According to HSE06 + SOC, free holes in Ge2 S6 Si1 [Ibam] has a thermopower at 300 K for a doping level of 1e+18 cm⁻³ of 576 μV/K, a thermopower at 300 K for a doping level of 1e+19 cm⁻³ of 379 μV/K, a thermopower at 300 K for a doping level of 1e+20 cm⁻³ of 191 μV/K and a thermopower at 300 K for a doping level of 1e+21 cm⁻³ of 60 μV/K. At the r2SCAN + SOC level, free holes in Mg3 Nb2 O8 [Cmce] (remark: The holes are so heavy that they may hop rather than move in bands, which the calculation assumes) shows a thermopower at 300 K for a doping level of 1e+18 cm⁻³ of 733 μV/K, a thermopower at 300 K for a doping level of 1e+19 cm⁻³ of 534 μV/K, a thermopower at 300 K for a doping level of 1e+20 cm⁻³ of 337 μV/K and a thermopower at 300 K for a doping level of 1e+21 cm⁻³ of 150 μV/K. According to r2SCAN + SOC, free holes in laitakarite (Bi4Se3) (remark: The undoped crystal's own electrons and holes change the coefficient by 10 μV/K or more up to 10²⁰ per cm³ at 300 K, up to 10²⁰ at 600 K and up to 10²¹ at 900 K, and the second set's often at heavier doping and lower temperature too. Those values, of which some even have their sign reversed, hang on the overlap, and on giving electrons and holes the same relaxation time. r2SCAN can close a real gap. HSE06 gives these bands no gap) has a thermopower at 300 K for a doping level of 1e+18 cm⁻³ of -49 μV/K, a thermopower at 300 K for a doping level of 1e+19 cm⁻³ of -49 μV/K, a thermopower at 300 K for a doping level of 1e+20 cm⁻³ of -41 μV/K and a thermopower at 300 K for a doping level of 1e+21 cm⁻³ of 16 μV/K. According to r2SCAN + SOC, free carriers (electrons) in ordered RuAs1.5P0.5 [Pm] (remark: The undoped crystal's own electrons and holes change the coefficient by 10 μV/K or more up to 10¹⁹ per cm³ at 600 K and up to 10²⁰ at 900 K, and the second set's often at heavier doping and lower temperature too. Those values, of which some even have their sign reversed, hang on the gap, and on giving electrons and holes the same relaxation time. r2SCAN usually makes a gap too narrow. HSE06 gives these bands a gap of 0.84 eV) has a thermopower at 300 K for a doping level of 1e+18 cm⁻³ of -531 μV/K, a thermopower at 300 K for a doping level of 1e+19 cm⁻³ of -336 μV/K, a thermopower at 300 K for a doping level of 1e+20 cm⁻³ of -157 μV/K and a thermopower at 300 K for a doping level of 1e+21 cm⁻³ of -44 μV/K. At the HSE06 + SOC level, free carriers (electrons) in Cl3 H3 N1 Sc1 [P-1] shows a thermopower at 300 K for a doping level of 1e+18 cm⁻³ of -699 μV/K, a thermopower at 300 K for a doping level of 1e+19 cm⁻³ of -501 μV/K, a thermopower at 300 K for a doping level of 1e+20 cm⁻³ of -304 μV/K and a thermopower at 300 K for a doping level of 1e+21 cm⁻³ of -112 μV/K. According to r2SCAN + SOC, free holes in Ge1 I1 O6 Rb1 [P312] (remark: The holes are so heavy that they may hop rather than move in bands, which the calculation assumes) has a thermopower at 300 K for a doping level of 1e+18 cm⁻³ of 861 μV/K, a thermopower at 300 K for a doping level of 1e+19 cm⁻³ of 663 μV/K, a thermopower at 300 K for a doping level of 1e+20 cm⁻³ of 464 μV/K and a thermopower at 300 K for a doping level of 1e+21 cm⁻³ of 265 μV/K. According to DFT-HSE06, free carriers (electrons) in Cl6 Cs2 Ho1 Na1 [Fm-3m] has a thermopower at 300 K for a doping level of 1e+18 cm⁻³ of -640 μV/K, a thermopower at 300 K for a doping level of 1e+19 cm⁻³ of -443 μV/K, a thermopower at 300 K for a doping level of 1e+20 cm⁻³ of -250 μV/K and a thermopower at 300 K for a doping level of 1e+21 cm⁻³ of -95 μV/K. According to HSE06 + SOC, free carriers (electrons) in Ba3 Si4 [P42/mnm] has a thermopower at 300 K for a doping level of 1e+18 cm⁻³ of -427 μV/K, a thermopower at 300 K for a doping level of 1e+19 cm⁻³ of -236 μV/K, a thermopower at 300 K for a doping level of 1e+20 cm⁻³ of -84 μV/K and a thermopower at 300 K for a doping level of 1e+21 cm⁻³ of -52 μV/K. At the HSE06 + SOC level, electrons in Bi4Se3S3 [Pmc21] shows a thermopower at 300 K for a doping level of 1e+18 cm⁻³ of -497 μV/K, a thermopower at 300 K for a doping level of 1e+19 cm⁻³ of -301 μV/K, a thermopower at 300 K for a doping level of 1e+20 cm⁻³ of -119 μV/K and a thermopower at 300 K for a doping level of 1e+21 cm⁻³ of -19 μV/K. At the r2SCAN + SOC level, electrons in HfOs [Pm-3m] (remark: The undoped crystal's own electrons and holes change the coefficient by 10 μV/K or more up to 10²¹ per cm³ at 300 K, up to 10²¹ at 600 K and up to 10²¹ at 900 K, and the second set's often at heavier doping and lower temperature too. Those values, of which some even have their sign reversed, hang on the overlap, and on giving electrons and holes the same relaxation time. HSE06 gives these bands no gap) shows a thermopower at 300 K for a doping level of 1e+18 cm⁻³ of 4 μV/K, a thermopower at 300 K for a doping level of 1e+19 cm⁻³ of 4 μV/K, a thermopower at 300 K for a doping level of 1e+20 cm⁻³ of 5 μV/K and a thermopower at 300 K for a doping level of 1e+21 cm⁻³ of 4 μV/K. At the r2SCAN + SOC level, free holes in Ga1 Mg2 N4 P1 [Pmn21] shows a thermopower at 300 K for a doping level of 1e+18 cm⁻³ of 659 μV/K, a thermopower at 300 K for a doping level of 1e+19 cm⁻³ of 461 μV/K, a thermopower at 300 K for a doping level of 1e+20 cm⁻³ of 267 μV/K and a thermopower at 300 K for a doping level of 1e+21 cm⁻³ of 91 μV/K. According to r2SCAN + SOC, free holes in In1 S1 [P-6m2] has a thermopower at 300 K for a doping level of 1e+18 cm⁻³ of 464 μV/K, a thermopower at 300 K for a doping level of 1e+19 cm⁻³ of 270 μV/K and a thermopower at 300 K for a doping level of 1e+20 cm⁻³ of 103 μV/K. According to HSE06 + SOC, free carriers (electrons) in In2 Se3 [P-3m1] has a thermopower at 300 K for a doping level of 1e+18 cm⁻³ of -419 μV/K, a thermopower at 300 K for a doping level of 1e+19 cm⁻³ of -227 μV/K and a thermopower at 300 K for a doping level of 1e+20 cm⁻³ of -77 μV/K. According to r2SCAN + SOC, holes in GaAlP2 [R3m] has a thermopower at 300 K for a doping level of 1e+18 cm⁻³ of 545 μV/K, a thermopower at 300 K for a doping level of 1e+19 cm⁻³ of 350 μV/K, a thermopower at 300 K for a doping level of 1e+20 cm⁻³ of 176 μV/K and a thermopower at 300 K for a doping level of 1e+21 cm⁻³ of 53 μV/K. At the r2SCAN + SOC level, free holes in stannite Cu2HgSiTe4 [I-42m] (remark: The undoped crystal's own electrons and holes change the coefficient by 10 μV/K or more up to 10¹⁸ per cm³ at 300 K, up to 10¹⁹ at 600 K and up to 10²⁰ at 900 K, and the second set's often at heavier doping and lower temperature too. Those values, of which some even have their sign reversed, hang on the gap, and on giving electrons and holes the same relaxation time. r2SCAN usually makes a gap too narrow. HSE06 gives these bands a gap of 0.65 eV) shows a thermopower at 300 K for a doping level of 1e+18 cm⁻³ of 256 μV/K, a thermopower at 300 K for a doping level of 1e+19 cm⁻³ of 236 μV/K, a thermopower at 300 K for a doping level of 1e+20 cm⁻³ of 89 μV/K and a thermopower at 300 K for a doping level of 1e+21 cm⁻³ of 34 μV/K. At the r2SCAN + SOC level, free holes in ordered CaTe0.8Se0.2 [Immm] shows a thermopower at 300 K for a doping level of 1e+18 cm⁻³ of 398 μV/K, a thermopower at 300 K for a doping level of 1e+19 cm⁻³ of 216 μV/K, a thermopower at 300 K for a doping level of 1e+20 cm⁻³ of 95 μV/K and a thermopower at 300 K for a doping level of 1e+21 cm⁻³ of 22 μV/K. At the HSE06 + SOC level, free carriers (electrons) in Bi4 I2 Ru1 [I4/m] shows a thermopower at 300 K for a doping level of 1e+18 cm⁻³ of -492 μV/K, a thermopower at 300 K for a doping level of 1e+19 cm⁻³ of -302 μV/K, a thermopower at 300 K for a doping level of 1e+20 cm⁻³ of -154 μV/K and a thermopower at 300 K for a doping level of 1e+21 cm⁻³ of -36 μV/K. According to r2SCAN + SOC, electrons in FeAsP [P21/c] (remark: The undoped crystal's own electrons and holes change the coefficient by 10 μV/K or more up to 10¹⁹ per cm³ at 600 K and up to 10²⁰ at 900 K, and the second set's often at heavier doping and lower temperature too. Those values hang on the gap, and on giving electrons and holes the same relaxation time. r2SCAN usually makes a gap too narrow) has a thermopower at 300 K for a doping level of 1e+18 cm⁻³ of -606 μV/K, a thermopower at 300 K for a doping level of 1e+19 cm⁻³ of -408 μV/K, a thermopower at 300 K for a doping level of 1e+20 cm⁻³ of -218 μV/K and a thermopower at 300 K for a doping level of 1e+21 cm⁻³ of -78 μV/K. According to HSE06 + SOC, free holes in Cs1 Mo3 Se3 [P63/m] has a thermopower at 300 K for a doping level of 1e+18 cm⁻³ of 0 μV/K and a thermopower at 300 K for a doping level of 1e+19 cm⁻³ of 3 μV/K. At the HSE06 + SOC level, free carriers (electrons) in Hf1 O1 S1 [P213] shows a thermopower at 300 K for a doping level of 1e+18 cm⁻³ of -617 μV/K, a thermopower at 300 K for a doping level of 1e+19 cm⁻³ of -420 μV/K, a thermopower at 300 K for a doping level of 1e+20 cm⁻³ of -232 μV/K and a thermopower at 300 K for a doping level of 1e+21 cm⁻³ of -87 μV/K. According to HSE06 + SOC, free holes in cubic Pb2MgWO6 has a thermopower at 300 K for a doping level of 1e+18 cm⁻³ of 504 μV/K, a thermopower at 300 K for a doping level of 1e+19 cm⁻³ of 308 μV/K, a thermopower at 300 K for a doping level of 1e+20 cm⁻³ of 133 μV/K and a thermopower at 300 K for a doping level of 1e+21 cm⁻³ of 30 μV/K. At the r2SCAN + SOC level, free holes in Br1 Cs1 F6 [R-3] (remark: The holes are so heavy that they may hop rather than move in bands, which the calculation assumes) shows a thermopower at 300 K for a doping level of 1e+18 cm⁻³ of 806 μV/K, a thermopower at 300 K for a doping level of 1e+19 cm⁻³ of 608 μV/K, a thermopower at 300 K for a doping level of 1e+20 cm⁻³ of 409 μV/K and a thermopower at 300 K for a doping level of 1e+21 cm⁻³ of 211 μV/K. According to r2SCAN + SOC, free carriers (electrons) in B6 Ba8 N12 Sr1 [Pm-3m] has a thermopower at 300 K for a doping level of 1e+18 cm⁻³ of -423 μV/K, a thermopower at 300 K for a doping level of 1e+19 cm⁻³ of -245 μV/K, a thermopower at 300 K for a doping level of 1e+20 cm⁻³ of -141 μV/K and a thermopower at 300 K for a doping level of 1e+21 cm⁻³ of -50 μV/K. At the HSE06 + SOC level, holes in In2F3 [C2/m] shows a thermopower at 300 K for a doping level of 1e+18 cm⁻³ of 519 μV/K, a thermopower at 300 K for a doping level of 1e+19 cm⁻³ of 323 μV/K, a thermopower at 300 K for a doping level of 1e+20 cm⁻³ of 144 μV/K and a thermopower at 300 K for a doping level of 1e+21 cm⁻³ of 34 μV/K. According to HSE06 + SOC, free carriers (electrons) in ramsdellite TiO2 [Pnma] has a thermopower at 300 K for a doping level of 1e+18 cm⁻³ of -693 μV/K, a thermopower at 300 K for a doping level of 1e+19 cm⁻³ of -495 μV/K, a thermopower at 300 K for a doping level of 1e+20 cm⁻³ of -298 μV/K and a thermopower at 300 K for a doping level of 1e+21 cm⁻³ of -117 μV/K. At the HSE06 + SOC level, free holes in Hf1 Li2 O3 [C2/c] shows a thermopower at 300 K for a doping level of 1e+18 cm⁻³ of 580 μV/K, a thermopower at 300 K for a doping level of 1e+19 cm⁻³ of 385 μV/K, a thermopower at 300 K for a doping level of 1e+20 cm⁻³ of 211 μV/K and a thermopower at 300 K for a doping level of 1e+21 cm⁻³ of 121 μV/K. According to HSE06 + SOC, free holes in Ag1 Cu2 Nb1 Se4 [P-42m] has a thermopower at 300 K for a doping level of 1e+18 cm⁻³ of 503 μV/K, a thermopower at 300 K for a doping level of 1e+19 cm⁻³ of 312 μV/K, a thermopower at 300 K for a doping level of 1e+20 cm⁻³ of 153 μV/K and a thermopower at 300 K for a doping level of 1e+21 cm⁻³ of 50 μV/K. At the HSE06 + SOC level, free carriers (electrons) in Au2 F12 Sr1 [P-4m2] shows a thermopower at 300 K for a doping level of 1e+18 cm⁻³ of -586 μV/K, a thermopower at 300 K for a doping level of 1e+19 cm⁻³ of -389 μV/K, a thermopower at 300 K for a doping level of 1e+20 cm⁻³ of -212 μV/K and a thermopower at 300 K for a doping level of 1e+21 cm⁻³ of -91 μV/K. According to HSE06 + SOC, free carriers (electrons) in As1 Cu1 Sr1 [P63/mmc] has a thermopower at 300 K for a doping level of 1e+18 cm⁻³ of -594 μV/K, a thermopower at 300 K for a doping level of 1e+19 cm⁻³ of -396 μV/K, a thermopower at 300 K for a doping level of 1e+20 cm⁻³ of -204 μV/K and a thermopower at 300 K for a doping level of 1e+21 cm⁻³ of -56 μV/K. At the r2SCAN + SOC level, free holes in Cd2 Sb2 Yb1 [P-3m1] (remark: The undoped crystal's own electrons and holes change the coefficient by 10 μV/K or more up to 10²¹ per cm³ at 300 K, up to 10²¹ at 600 K and up to 10²¹ at 900 K, and the second set's often at heavier doping and lower temperature too. Those values, of which some even have their sign reversed, hang on the overlap, and on giving electrons and holes the same relaxation time. r2SCAN can close a real gap) shows a thermopower at 300 K for a doping level of 1e+18 cm⁻³ of -46 μV/K, a thermopower at 300 K for a doping level of 1e+19 cm⁻³ of -46 μV/K, a thermopower at 300 K for a doping level of 1e+20 cm⁻³ of -46 μV/K and a thermopower at 300 K for a doping level of 1e+21 cm⁻³ of -52 μV/K. At the r2SCAN + SOC level, free holes in B4 Y1 [P4/mbm] (remark: The undoped crystal's own electrons and holes change the coefficient by 10 μV/K or more up to 10²¹ per cm³ at 300 K, up to 10²¹ at 600 K and up to 10²¹ at 900 K, and the second set's often at heavier doping and lower temperature too. Those values hang on the overlap, and on giving electrons and holes the same relaxation time. r2SCAN can close a real gap. HSE06 gives these bands no gap) shows a thermopower at 300 K for a doping level of 1e+18 cm⁻³ of 2 μV/K, a thermopower at 300 K for a doping level of 1e+19 cm⁻³ of 2 μV/K, a thermopower at 300 K for a doping level of 1e+20 cm⁻³ of 2 μV/K and a thermopower at 300 K for a doping level of 1e+21 cm⁻³ of 2 μV/K. At the HSE06 + SOC level, electrons in Sr2CrO5 [C2/m] (remark: The electrons are so heavy that they may hop rather than move in bands, which the calculation assumes) shows a thermopower at 300 K for a doping level of 1e+18 cm⁻³ of -790 μV/K, a thermopower at 300 K for a doping level of 1e+19 cm⁻³ of -592 μV/K, a thermopower at 300 K for a doping level of 1e+20 cm⁻³ of -394 μV/K and a thermopower at 300 K for a doping level of 1e+21 cm⁻³ of -199 μV/K.